## AlB2Ga2N5 (#44), at a pressure of 4 GPa
rVV10 results
softest optical mode frequency at q = 0 (negative if unstable): 152.4 1/cm

## Co2LaSi2Zr (#164), -2% (0001) biaxial strain
SevenNet-l3i5 (machine-learned potential) results
softest optical mode frequency at q = 0 (negative if unstable): 89.80 1/cm

## N2TaTi (#150)
PET-OMAD-S (machine-learned potential) results
softest optical mode frequency at q = 0 (negative if unstable): 152.7 1/cm

## Al2Ga3N4P (#160), +1% (10-10) biaxial strain
DFT (PBEsol) results
softest optical mode frequency at q = 0 (negative if unstable): 64.74 1/cm

## ordered Cd0.5Zn0.5S0.25Se0.75 (#156)
MACE-MPA-0 (machine-learned potential) results
softest optical mode frequency at q = 0 (negative if unstable): 29.35 1/cm

## AsGePZn (#160), at a pressure of 4 GPa
DFT-LDA results
softest optical mode frequency at q = 0 (negative if unstable): 61.40 1/cm

## AlAs4B3 (#160), at a pressure of 10 GPa
PET-MAD-S 1.6 (machine-learned potential) results
softest optical mode frequency at q = 0 (negative if unstable): 66.11 1/cm

## HfNb5 (#65), at a pressure of 7.5 GPa
HSE06 hybrid DFT results
softest optical mode frequency at q = 0 (negative if unstable): 83.35 1/cm

## Al2Ir5La (#139)
SG4 results
softest optical mode frequency at q = 0 (negative if unstable): 81.24 1/cm

## Ca2Pb3Bi2O2 (P-4m2)
r2SCAN meta-GGA results
remark: doubtful
softest optical mode frequency at q = 0 (negative if unstable): 27.02 1/cm

## Co2HfSi2 (I4/mmm), +3.6% shear strain between [100] and [001]
DFT (PBEsol) results
softest optical mode frequency at q = 0 (negative if unstable): 132.5 1/cm

## AlNi3S4 (#121)
MACE-MPA-0 (machine-learned potential) results
softest optical mode frequency at q = 0 (negative if unstable): 56.91 1/cm

## ordered Sn0.2Ge0.6Si0.2 (#44)
r2SCAN meta-GGA results
softest optical mode frequency at q = 0 (negative if unstable): 51.17 1/cm

## BaMg2O3 (#71), +1.6% (100) biaxial strain
r2SCAN meta-GGA results
softest optical mode frequency at q = 0 (negative if unstable): 108.7 1/cm
mean κ_lat (T = 300 K): 9.124 W m-1 K-1
direction-averaged lattice contribution to the thermal conductivity at 300 K with every element isotopically pure: 9.300 W m-1 K-1

## InGa3PSb3 (P3m1), +2% uniaxial strain along [0001], other dimensions held
PET-OMat-S (machine-learned potential) results
softest optical mode frequency at q = 0 (negative if unstable): 31.14 1/cm

## Rb3TaS2Se2 (Fmm2)
r2SCAN meta-GGA results
softest optical mode frequency at q = 0 (negative if unstable): 41.85 1/cm
mean high-frequency relative permittivity: 3.517
static refractive index n(0) averaged over directions: 1.875